Simulation summary

r2SCAN meta-GGA gives B2 AgSc (space group Pm-3m) a volume of the conventional unit cell of 39.94 Å³, a number of formula units Z of 1 and a volume per atom of 19.97 Å³.
optB88-vdW gives NaLi3S4 (space group C222) a volume of the conventional unit cell of 371.6 Å³ and a number of formula units Z of 2.
SevenNet-0 (machine-learned potential) predicts that NiAs-type VS has a volume of the conventional unit cell (4 atoms) of 53.17 Å³.
SevenNet-l3i5 (machine-learned potential) gives CaMnSi2O6 (space group R-3) a volume of the conventional unit cell (hexagonal axes) of 395.9 Å³ and a number of formula units Z of 3.
DFT (PBEsol) gives MgZnZr2O6 (space group R3) a volume of the conventional unit cell (hexagonal axes) of 345.4 Å³ and a number of atoms in the cell of 30.
r2SCAN meta-GGA gives PdSbP (space group P2_13) a volume of the conventional unit cell of 231.2 Å³ and a number of atoms in the cell of 12.
DFT (PBEsol) gives LaBiAl2O6 (space group I-42m) a volume of the conventional unit cell (20 atoms) of 214.7 Å³.
optB86b-vdW predicts that σ-Ta2Al has a volume of the conventional unit cell (Z = 10) of 507.0 Å³ and a volume per atom of 16.90 Å³.
HSE06 hybrid DFT predicts that BaPb4O5 (space group P4/n) has a volume of the conventional unit cell (Z = 2) of 467.0 Å³ and a volume per atom of 23.35 Å³.
MACE-MPA-0 (machine-learned potential) predicts that CuSbS2O8 (space group Pm) has a volume of the conventional unit cell of 168.6 Å³ and a number of formula units Z of 1.
PET-MAD-S 1.6+D3(BJ) (machine-learned potential) gives In2Ga2PSb3 (space group Cm) a volume of the conventional unit cell of 463.3 Å³ and a number of atoms in the cell of 16.
r2SCAN+rVV10 predicts that CsGdCdSe3 (space group Cmcm) has a volume of the conventional unit cell of 754.3 Å³ and a number of atoms in the cell of 24.
PET-MAD-S 1.6 (machine-learned potential) predicts that CaLi2InS4 (space group I-42m) has a volume of the conventional unit cell of 338.9 Å³ and a number of formula units Z of 2.
revTPSS gives Zn3SSeTe (space group Imm2) a volume of the conventional unit cell of 275.1 Å³, a number of formula units Z of 2 and a volume per atom of 22.92 Å³.
DFT (PBE) predicts that Cs2SnCl3I3 (space group Fmm2) has a volume of the conventional unit cell (36 atoms) of 1534 Å³.
r2SCAN+rVV10 gives Zn4PF5 (space group P2) a volume of the conventional unit cell of 1057 Å³ and a number of atoms in the cell of 80.
DFT (PBE) gives In3GaTe2Se2 (space group F222) a volume of the conventional unit cell of 963.8 Å³ and a number of formula units Z of 4.
rev-vdW-DF2 gives TlAl3P2S2 (space group P3m1) a volume of the conventional unit cell of 184.8 Å³ and a number of formula units Z of 1.
Stillinger-Weber (force field) predicts that CdHg3Se2Te2 (space group Pm) has a volume of the conventional unit cell of 246.0 Å³ and a number of formula units Z of 1.
r2SCAN+rVV10 gives BiAs3Te6 (space group R-3m) a volume of the conventional unit cell (hexagonal axes, 60 atoms) of 1801 Å³ and a volume per atom of 30.02 Å³.
PET-OMat-S (machine-learned potential) predicts that TiCrP (space group P-62m) has a volume of the conventional unit cell of 114.8 Å³, a number of formula units Z of 3 and a volume per atom of 12.76 Å³.
r2SCAN meta-GGA gives Au2Sb (space group C2/m) a volume of the conventional unit cell of 262.8 Å³, a number of formula units Z of 4 and a volume per atom of 21.90 Å³.
r2SCANh gives Sr6Cu3N5 (space group P4_2mc) a volume of the conventional unit cell of 544.6 Å³, a number of formula units Z of 2 and a volume per atom of 19.45 Å³.
DFT-LDA predicts that V4GaGeC2 (space group P-6m2) has a volume of the conventional unit cell of 90.43 Å³, a number of atoms in the cell of 8 and a volume per atom of 11.30 Å³.
DFT (PBEsol) predicts that In2CS (space group P3m1) has a volume of the conventional unit cell (Z = 1) of 82.37 Å³.
DFT (PBE) predicts that PtNi3Si4 (space group Pmc2_1) has a volume of the conventional unit cell of 208.7 Å³ and a number of atoms in the cell of 16.
r2SCAN meta-GGA gives MgTi3O6 (space group R-3) a volume of the conventional unit cell (hexagonal axes) of 321.7 Å³ and a number of formula units Z of 3.
r2SCAN+rVV10 gives Ni3Te5 (space group P6_3/mmc) a volume of the conventional unit cell (Z = 2) of 345.0 Å³ and a volume per atom of 21.56 Å³.
optB86b-vdW predicts that Sc2AsSe (space group Pmmn) has a volume of the conventional unit cell of 162.1 Å³ and a number of formula units Z of 2.
DFT (PBEsol) gives Al2AsSb (space group F-43m) a volume of the conventional unit cell of 1667 Å³ and a number of formula units Z of 16.
r2SCAN meta-GGA gives Zr5Se8 (space group R-3m) a volume of the conventional unit cell (hexagonal axes, 39 atoms) of 934.2 Å³.
HSEsol gives Li5Te2I (space group P3m1) a volume of the conventional unit cell (Z = 1) of 199.3 Å³ and a volume per atom of 24.91 Å³.